DFT results

Hf₆CoSe₂ [P6̄2m] was studied in r²SCAN, where its cell volume per atom equals 18.6 A^3/atom. Within DD-r²SCANH, aluminum orthoborate [P6₃22] is found to have a calculated band-gap energy of 7.49 eV. Within GGA-PBEsol, CaLaRh2 [Fm-3m] is found to have a cell volume per atom of 20.4 A^3/atom. Within r²SCAN+rVV10, Eu₃GaP₃ [Cmce] is found to have an unscreened plasma frequency of 0.86 eV, a vF,rms of 1.42 ×10⁵ m/s, an electrical resistivity times electron MFP of 109 ×10⁻¹⁶ Ω m², a minimum plasma energy ħω_p of 0.81 eV, a maximum Drude plasma frequency of 0.92 eV and a product of resistivity and electron mean free path along the most favourable axis of 98.5 ×10⁻¹⁶ Ω m².